Calculated properties

Calculations on intermetallic Mg$_{5}$Pd in P4/mmm, tetragonal with r2SCAN yield an energy above hull of 39 meV/atom, a cohesive energy of 2.36 eV/atom, a states at Fermi level of 0.29 per eV per atom, an unenhanced Sommerfeld coefficient of 4.14 mJ/(mol K²) and a density of 3.13 g/cm³. With r2SCAN, we obtain for V$_{5}$FeSi$_{2}$ (vanadium iron silicide) in P-4m2, tetragonal an energy above hull of 0.0 meV/atom, a cohesive energy of 5.16 eV/atom, a states at Fermi level of 0.52 per eV per atom, an unenhanced Sommerfeld coefficient of 9.76 mJ/(mol K²) and a density of 6.18 g/cm³. With PBEsol+DMFT, we obtain for Cu2CrSe4 in P-42m an electronic heat capacity coefficient γ of 1.484 mJ/(mol K²). With r2SCAN+U, we obtain for BaMn$_{3}$(P$_{2}$O$_{7}$)$_{2}$ in P2$_{1}$/c, monoclinic a vibrational entropy (50 K) of 29 J/(mol K), a vibrational entropy (100 K) of 103 J/(mol K), a vibrational entropy (200 K) of 262 J/(mol K), a vibrational entropy (298 K) of 394 J/(mol K), a vibrational entropy (600 K) of 691 J/(mol K) and a vibrational entropy (1000 K) of 948 J/(mol K). With r2SCAN+rVV10, we obtain for amorphous Nb62Ti20Si7Te11 oxide (remark: a learned potential made the glass) a vibrational entropy at 300 K of 2.31 k_B per atom and a zero-point energy of 73.4 meV/atom. With r2SCAN+rVV10, we obtain for Ba$_{2}$HOBr in P3m1, trigonal an isochoric heat capacity (50 K) of 45.0 J/(mol K), an isochoric heat capacity (100 K) of 72.5 J/(mol K), an isochoric heat capacity (200 K) of 92.5 J/(mol K), an isochoric heat capacity (298 K) of 102.5 J/(mol K), an isochoric heat capacity (600 K) of 116.5 J/(mol K) and an isochoric heat capacity (1000 K) of 121.5 J/(mol K). With r2SCAN, we obtain for Cr$_{4}$Ge$_{2}$CN in P-3m1, trigonal an energy above hull of 45 meV/atom, a cohesive energy of 4.46 eV/atom, a states at Fermi level of 0.35 per eV per atom, an unenhanced Sommerfeld coefficient of 6.56 mJ/(mol K²) and a density of 6.68 g/cm³. With r2SCAN, we obtain for intermetallic Mg$_{3}$Pd$_{2}$Sn in Cmmm, orthorhombic an energy above hull of 70 meV/atom, a cohesive energy of 3.26 eV/atom, a states at Fermi level of 0.24 per eV per atom, an unenhanced Sommerfeld coefficient of 3.36 mJ/(mol K²), a density of 6.31 g/cm³ and a formation energy with spin-orbit coupling of -0.489 eV/atom.